Compound; Space group; Case; Method; Remark; Result
antifluorite sodium selenide; Fm-3m, #225; Ca_Na defect, under the most favorable growth conditions for the defect; r²SCAN+rVV10 with HSE06 band edges; -; "defect formation energy ΔHD,q (q = +1, EF = EV) -2.06 eV; defect formation energy ΔHD,q (q = 0, EF = EV) 0.90 eV"
ZnLa2BaO5; I4/mcm, #140; La_Zn defect, under the most favorable growth conditions for the defect; r²SCAN with HSE06 band edges; further charges may be stable; defect formation energy ΔHD,q (q = +1, EF = EV) 0.13 eV
Mg2TeSe; I-42d, #122; Nd_Mg defect, under the most favorable growth conditions for the defect; r²SCAN+rVV10 with HSE06 band edges; further charges may be stable; "defect formation energy ΔHD,q (q = +1, EF = EV) -0.85 eV; defect formation energy ΔHD,q (q = 0, EF = EV) 1.62 eV; defect formation energy ΔHD,q (q = -1, EF = EV) 5.47 eV"
Y2(CO3)3 (yttrium(III) carbonate); I213, #199; N_O defect, 24c site (0.0, 0.37, 0.27), most favorable growth conditions for this defect; r²SCAN with HSE06 band edges; -; "defect formation energy ΔHD,q (q = +3, EF = EV) -0.89 eV; defect formation energy ΔHD,q (q = 0, EF = EV) 3.42 eV; defect formation energy ΔHD,q (q = -1, EF = EV) 6.62 eV"
GaAlP2; R3m; Mg on Al's site, in the growth that favours it most; r²SCAN with HSE06 band edges; -; "defect formation energy ΔHD,q (q = 0, EF = EV) 1.69 eV; defect formation energy ΔHD,q (q = -1, EF = EV) 1.76 eV"
CH10AlFN2O6P2; Cmcm, #63; V_H defect, 8f site at (0, 0.52, 0.63), in equilibrium with the host's decomposition products; r²SCAN+rVV10 with HSE06 band edges; -; "defect formation energy ΔHD,q (q = +1, EF = EV) 0.32 eV; defect formation energy ΔHD,q (q = 0, EF = EV) 1.57 eV; defect formation energy ΔHD,q (q = -1, EF = EV) 5.61 eV"
orthorhombic calcium zirconium oxide; -; V_O defect, 4c site (0.46, 0.25, 0.61), most favorable growth conditions for this defect; r²SCAN with HSE06 band edges; further charges may be stable; "defect formation energy ΔHD,q (q = +2, EF = EV) -6.79 eV; defect formation energy ΔHD,q (q = +1, EF = EV) -3.10 eV; defect formation energy ΔHD,q (q = 0, EF = EV) 1.51 eV"
ScEr3K4O8; R-3m, #166; N_O defect, 18h position, fractional coordinates 0.16, 0.84, 0.56, optimal growth conditions for forming this defect; r²SCAN with HSE06 band edges; further charges may be stable; "defect formation energy ΔHD,q (q = +3, EF = EV) -1.16 eV; defect formation energy ΔHD,q (q = +1, EF = EV) 0.81 eV; defect formation energy ΔHD,q (q = 0, EF = EV) 2.23 eV; defect formation energy ΔHD,q (q = -1, EF = EV) 4.59 eV"
ZnP4 (zinc tetraphosphide); P41212, #92; V_P defect, 8b site (0.01, 0.9, 0.13), under growth conditions most favorable to the defect; r²SCAN with HSE06 band edges; further charges may be stable; "defect formation energy ΔHD,q (q = +1, EF = EV) 0.19 eV; defect formation energy ΔHD,q (q = -1, EF = EV) 1.79 eV"
AgCaSbTe3; P21/m, #11; V_Sb defect, under the most favorable growth conditions for the defect; r²SCAN+rVV10 with HSE06 band edges; further charges may be stable; "defect formation energy ΔHD,q (q = +1, EF = EV) 1.45 eV; defect formation energy ΔHD,q (q = -1, EF = EV) 1.84 eV; defect formation energy ΔHD,q (q = -3, EF = EV) 1.97 eV"
Ca3Al2O6; I4/mmm; Ca vacancy, site 4e at 0 0 0.18, in the growth that favours it most; r²SCAN with HSE06 band edges; further charges may be stable; "defect formation energy ΔHD,q (q = -1, EF = EV) 3.43 eV; defect formation energy ΔHD,q (q = -2, EF = EV) 4.27 eV"
Cd4SeS3; Pmn21, #31; S_Cd defect, Wyckoff site 2a, (x, y, z) = (0, 0.82, 0.48), atomic chemical potentials minimizing the defect formation energy; r²SCAN+rVV10 with HSE06 band edges; -; "defect formation energy ΔHD,q (q = +2, EF = EV) 1.43 eV; defect formation energy ΔHD,q (q = +1, EF = EV) 1.66 eV; defect formation energy ΔHD,q (q = 0, EF = EV) 2.21 eV; defect formation energy ΔHD,q (q = -1, EF = EV) 3.78 eV; defect formation energy ΔHD,q (q = -2, EF = EV) 5.56 eV"
rock salt barium sulphide; Fm-3m, #225; Sr_Ba defect, under the most favorable growth conditions for the defect; r²SCAN+rVV10 with HSE06 band edges; -; "defect formation energy ΔHD,q (q = +2, EF = EV) 0.22 eV; defect formation energy ΔHD,q (q = 0, EF = EV) 0.04 eV"
Cd7HgTe8; F-43m, #216; La_Hg defect, under the most favorable growth conditions for the defect; r²SCAN+rVV10 with HSE06 band edges; -; "defect formation energy ΔHD,q (q = +1, EF = EV) 0.90 eV; defect formation energy ΔHD,q (q = 0, EF = EV) 2.17 eV"
CuCaAs; P63/mmc, #194; Co_Cu defect, under the most favorable growth conditions for the defect; r²SCAN with HSE06 band edges; further charges may be stable; "defect formation energy ΔHD,q (q = +1, EF = EV) 1.19 eV; defect formation energy ΔHD,q (q = 0, EF = EV) 0.53 eV; defect formation energy ΔHD,q (q = -1, EF = EV) 0.89 eV; defect formation energy ΔHD,q (q = -2, EF = EV) 1.58 eV"
Al3GaN4; Cm, #8; Ho_Ga defect, under the most favorable growth conditions for the defect; r²SCAN with HSE06 band edges; -; "defect formation energy ΔHD,q (q = +1, EF = EV) 1.64 eV; defect formation energy ΔHD,q (q = 0, EF = EV) 2.01 eV"
P2TeS6; R3, #146; N_S defect, 9b site (-0.01, 0.31, 0.97), under growth conditions most favorable to the defect; r²SCAN+rVV10 with HSE06 band edges; further charges may be stable; "defect formation energy ΔHD,q (q = +1, EF = EV) 3.08 eV; defect formation energy ΔHD,q (q = -1, EF = EV) 2.86 eV"
BaTe2 (barium ditelluride); I4/mcm, #140; Se_Te defect, under the most favorable growth conditions for the defect; r²SCAN+rVV10 with HSE06 band edges; -; "defect formation energy ΔHD,q (q = 0, EF = EV) 0.31 eV; defect formation energy ΔHD,q (q = -1, EF = EV) 1.31 eV; defect formation energy ΔHD,q (q = -2, EF = EV) 2.56 eV"
In4Bi3S10; P-1, #2; O_S defect, Wyckoff position 2i (0.38, 0.38, 0.48), at the chemical potential limit that most favours the defect; r²SCAN with HSE06 band edges; further charges may be stable; "defect formation energy ΔHD,q (q = +2, EF = EV) 1.01 eV; defect formation energy ΔHD,q (q = +1, EF = EV) 0.56 eV; defect formation energy ΔHD,q (q = 0, EF = EV) 0.68 eV; defect formation energy ΔHD,q (q = -2, EF = EV) 3.50 eV"
wurtzstannite copper zinc silicon selenide; -; Al_Zn defect, under the most favorable growth conditions for the defect; r²SCAN with HSE06 band edges; -; "defect formation energy ΔHD,q (q = +1, EF = EV) 0.04 eV; defect formation energy ΔHD,q (q = 0, EF = EV) 1.69 eV; defect formation energy ΔHD,q (q = -1, EF = EV) 3.79 eV"
Al2K3As3; P21/m, #11; K_i defect, under the most favorable growth conditions for the defect; r²SCAN+rVV10 with HSE06 band edges; -; "defect formation energy ΔHD,q (q = +1, EF = EV) 0.35 eV; defect formation energy ΔHD,q (q = 0, EF = EV) 2.41 eV; defect formation energy ΔHD,q (q = -1, EF = EV) 4.64 eV"
matlockite-type strontium chlorofluoride; -; V_F defect, under the most favorable growth conditions for the defect; r²SCAN with HSE06 band edges; -; "defect formation energy ΔHD,q (q = +1, EF = EV) -4.95 eV; defect formation energy ΔHD,q (q = 0, EF = EV) 0.40 eV; defect formation energy ΔHD,q (q = -1, EF = EV) 7.30 eV"
β-mercuric sulfide; F-43m, #216; Pr_Hg defect, under the most favorable growth conditions for the defect; r²SCAN+rVV10 with HSE06 band edges; -; "defect formation energy ΔHD,q (q = +1, EF = EV) 0.41 eV; defect formation energy ΔHD,q (q = 0, EF = EV) 0.80 eV"
K2ZrB2O6; R-3m, #166; V_B defect, under the most favorable growth conditions for the defect; r²SCAN with HSE06 band edges; -; "defect formation energy ΔHD,q (q = +2, EF = EV) 1.54 eV; defect formation energy ΔHD,q (q = +1, EF = EV) 2.10 eV; defect formation energy ΔHD,q (q = 0, EF = EV) 4.17 eV; defect formation energy ΔHD,q (q = -1, EF = EV) 5.92 eV; defect formation energy ΔHD,q (q = -2, EF = EV) 8.30 eV; defect formation energy ΔHD,q (q = -3, EF = EV) 10.93 eV"